Simulation summary

[r²SCAN+rVV10] P42/nmc ZrO2(001) on Fd-3m C(100): minimum interfacial distance = 1.43 Å, interfacial dipole shift = -1.23 eV
[r²SCAN+rVV10] Co₂MnSi (110) [Fm3̄m]/zinc selenide (110) [F4̄3m] interface: minimum interfacial distance = 2.37 Å, interfacial dipole shift = 0.793 eV
[r²SCAN+rVV10] Fd-3m La2Sn2O7(100) on P63mc ZnO(11-20): minimum interfacial distance = 1.84 Å
[r²SCAN+rVV10] aluminum (111) [Fm3̄m]/nickel antimonide (0001) [P6₃/mmc] interface, coincidence cell 4: minimum interfacial distance = 2.27 Å, CPD = -0.319 eV
[r²SCAN+rVV10] zirconium disilicide (010) [Cmcm]/AlGaN₂ (010) [Pmc2₁] [wurtzite (10-10)] interface, coincidence cell 2: minimum interfacial distance = 1.84 Å
[r²SCAN+rVV10] titanium nitride (100) [Fm3̄m]/AgLaOS (001) [P4/nmm] interface: minimum interfacial distance = 2.26 Å, interfacial dipole shift = -0.544 eV
[r²SCAN+rVV10] tungsten mononitride (101̄0) [P6̄m2]/Ba₃TiS₅ (001) [I4/mcm] interface: minimum interfacial distance = 2.21 Å, interfacial dipole shift = 2.56 eV
[r²SCAN+rVV10] nickel (111) [Fm3̄m]/cobalt(II) fluoride (110) [P4₂/mnm] interface: minimum interfacial distance = 1.94 Å, interfacial dipole shift = -0.74 eV
[r²SCAN+rVV10] P4/mmm SrNb4O6(001) on P42/mbc PdSe(001): minimum interfacial distance = 2.16 Å, interfacial dipole shift = -3.69 eV
[r²SCAN+rVV10] BiCuS₂ (001) [Pnma]/germanium (100) [Fd3̄m] interface: minimum interfacial distance = 2.42 Å
[r²SCAN+rVV10] BaNbO₃ (100) [Pm3̄m]/calcium chloride (010) [Pnnm] interface: minimum interfacial distance = 2.49 Å, interfacial dipole shift = -1.17 eV
[r²SCAN+rVV10] tin (110) [I4₁/amd]/SrBiO₃ (101̄) [P2₁/c] interface: minimum interfacial distance = 1.99 Å, interfacial dipole shift = 0.592 eV
[r²SCAN+rVV10] tungsten mononitride (101̄0) [P6̄m2]/germanium nitride (101̄0) [P31c] interface: minimum interfacial distance = 1.89 Å, interfacial dipole shift = 0.746 eV
[r²SCAN+rVV10] tantalum nitride (112̄0) [P6̄2m]/platinum dioxide (110) [Pnnm] interface: minimum interfacial distance = 1.97 Å
[r²SCAN+rVV10] P4/mmm TiAl(101) on P63/mmc MoTe2(0001): minimum interfacial distance = 2.77 Å, interfacial dipole shift = 0.199 eV
[r²SCAN+rVV10] I4/mmm Y2BiO2(001) on Fm-3m PbSe(100): minimum interfacial distance = 2.79 Å
[r²SCAN+rVV10] lanthanum monoselenide (100) [Fm3̄m]/magnesium germanium arsenide (101) [I4̄2d] interface, coincidence cell 3: minimum interfacial distance = 2.80 Å, interfacial dipole shift = -1.28 eV
[r²SCAN+rVV10] P6/mmm LaGa2(0001) on P21 HfZrO4(001) [ferroelectric hafnia (100)]: minimum interfacial distance = 2.26 Å, interfacial dipole shift = -0.48 eV
[r²SCAN+rVV10] trititanium aluminide (0001) [P6₃/mmc]/magnesium oxide (100) [Fm3̄m] interface, coincidence cell 2: minimum interfacial distance = 2.11 Å, interfacial dipole shift = 2.45 eV
[r²SCAN+rVV10] calcium sulfide (100) [Fm3̄m]/silicon (100) [Fd3̄m] interface: minimum interfacial distance = 2.34 Å, interfacial dipole shift = -2.22 eV
[r²SCAN+rVV10] niobium (110) [Im3̄m]/strontium titanate (100) [Pm3̄m] interface: minimum interfacial distance = 2.15 Å, interfacial dipole shift = 0.626 eV
[r²SCAN+rVV10] dysprosium dihydride (111) [Fm3̄m]/RbLaO₂ (0001) [R3̄m] interface: minimum interfacial distance = 3.40 Å, interfacial dipole shift = 1.15 eV
[r²SCAN+rVV10] niobium monoboride (111) [Cmcm]/GST124 (0001) [R3̄m] interface: minimum interfacial distance = 2.27 Å, interfacial dipole shift = -0.10 eV
[r²SCAN+rVV10] zirconium (0001) [P6₃/mmc]/germanium dioxide (110) [P4₂/mnm] interface: minimum interfacial distance = 2.20 Å, interfacial dipole shift = -1.12 eV
[r²SCAN+rVV10] niobium diantimonide (201̄) [C2/m]/boron nitride (110) [F4̄3m] interface: minimum interfacial distance = 2.55 Å, interfacial dipole shift = -0.29 eV
[r²SCAN+rVV10] HfSiS (001) [P4/nmm]/calcium tungstate (101) [I4₁/a] interface: minimum interfacial distance = 2.84 Å, interfacial dipole shift = 0.116 eV
[r²SCAN+rVV10] P-62m TaN(11-20) on Pm-3m ScPt3(100): minimum interfacial distance = 2.08 Å
[r²SCAN+rVV10] Co₂FeAl (100) [Fm3̄m]/Ba₅Sb₄ (100) [Cmce] interface: minimum interfacial distance = 2.59 Å, interfacial dipole shift = 0.26 eV
[r²SCAN+rVV10] lanthanum oxychloride (001) [P4/nmm]/cuprous oxide (110) [Pn3̄m] interface: minimum interfacial distance = 2.20 Å
[r²SCAN+rVV10] lithium (100) [Im3̄m]/tantalum arsenide (001) [I4₁md] interface: minimum interfacial distance = 2.51 Å, CPD = -1.20 eV
[r²SCAN+rVV10] aluminum (110) [Fm3̄m]/Mg₃Nb₆O₁₁ (101̄0) [P3̄m1] interface: minimum interfacial distance = 1.80 Å, interfacial dipole shift = 0.534 eV
[r²SCAN+rVV10] zirconium dodecaboride (100) [Fm3̄m]/zirconia (100) [P4₂/nmc] interface, coincidence cell 3: minimum interfacial distance = 1.41 Å, interfacial dipole shift = 2.34 eV